Calculated properties

Calculations on ZnHg$_{3}$S$_{4}$ in P$\bar{4}$3m with r2SCAN yield a volume of the unit cell (8 atoms) of 194.5 Å³.
With r2SCAN+rVV10, we obtain for Ni$_{2}$TeS in P1 a unit cell volume of 1362 Å³ and a number of atoms in the cell of 80.
Calculations on InBiTe$_{2}$ in R$\bar{3}$m with PBEsol yield a unit cell volume (hexagonal axes, Z = 3) of 382.9 Å³.
With r2SCAN+U, we obtain for CuNiPtO$_{4}$ in Imma a unit-cell volume of 304.6 Å³, a number of formula units Z of 4 and a volume per atom of 10.88 Å³.
With PBEsol, we obtain for AuAg$_{2}$Sn in P$\bar{6}$m2 a unit cell volume of 84.36 Å³ and a number of formula units Z of 1.
Calculations on In2Al4AsSb5 in P3m1 with optB88-vdW yield a volume of the conventional unit cell of 375.4 Å³ and a number of formula units Z of 1.
Calculations on Ir$_{2}$ZnGa in P4/mmm with SevenNet-0 (machine-learned potential) yield a volume of the unit cell of 56.84 Å³ and a number of atoms in the cell of 4.
With CHGNet 0.3.0 (machine-learned potential), we obtain for C40 VSi2 in P6222 a volume of the unit cell (Z = 3) of 114.4 Å³ and a volume per atom of 12.72 Å³.
With PBEsol, we obtain for AgTl$_{2}$AlF$_{6}$ in Fm$\bar{3}$m a unit-cell volume (40 atoms) of 604.0 Å³.
Calculations on BaRh$_{2}$O$_{6}$ in P$\bar{3}$1m with r2SCAN yield a cell volume V of 132.6 Å³ and a number of atoms in the cell of 9.
Calculations on CrNbRuSe6 in P1 with r2SCAN+rVV10 yield a unit-cell volume (Z = 8) of 1510 Å³.
With PBE, we obtain for CoNi in Pnma a conventional cell volume (Z = 4) of 87.20 Å³.
With r2SCAN+U+rVV10, we obtain for MnMoBr$_{6}$ in R3 a volume of the unit cell (hexagonal axes, Z = 3) of 668.9 Å³ and a volume per atom of 27.87 Å³.
With r2SCAN+rVV10, we obtain for Ca$_{3}$Bi$_{2}$Te$_{6}$ in R$\bar{3}$m a conventional cell volume (hexagonal axes) of 1105 Å³ and a number of formula units Z of 3.
Calculations on barium lanthanum indate (BaLaInO$_{4}$) in Pca2$_{1}$ with r2SCAN yield a unit cell volume (Z = 4) of 459.2 Å³.
Calculations on Tl$_{2}$SCl$_{4}$Br$_{2}$ in I4/mmm with PET-OMat-S (machine-learned potential) yield a cell volume (Z = 2) of 527.5 Å³ and a volume per atom of 29.31 Å³.
Calculations on MgFeF$_{4}$ in C2/c with PBEsol yield a cell volume (Z = 4) of 267.8 Å³.
Calculations on Y$_{3}$Sn in I$\bar{4}$ with r2SCAN yield a unit cell volume (Z = 8) of 986.6 Å³.
Calculations on NiSbTe in P2$_{1}$3 with r2SCAN yield a unit cell volume (12 atoms) of 255.1 Å³.
Calculations on Sr$_{6}$Nb$_{2}$O$_{11}$ in P1 with r2SCAN yield a unit-cell volume of 585.6 Å³ and a number of atoms in the cell of 38.
With r2SCAN+rVV10, we obtain for Swarts reagent (SbF$_{3}$) in C2/m a cell volume of 459.1 Å³ and a number of atoms in the cell of 24.
With r2SCAN, we obtain for AlB2-type chromium diboride (remark: doubtful) a volume of the conventional unit cell (Z = 1) of 23.61 Å³.
With HISS, we obtain for ZnGa$_{2}$SnN$_{4}$ in I$\bar{4}$ a volume of the conventional unit cell (16 atoms) of 193.6 Å³.
Calculations on Cu2InGaS4 in I-4 with PBEsol yield a unit-cell volume of 348.0 Å³, a number of formula units Z of 2 and a volume per atom of 21.75 Å³.